Calculated properties

LDA gives neutral $\mathrm{Ge_{Si}}$ (site 2 of 3) in Ge$_{7}$Si$_{3}$ (space group R3m, rhombohedral) (30-atom supercell) a calculated widest gap near the Fermi level of 0.537 eV and a calculated gap between filled and empty levels of 0.537 eV.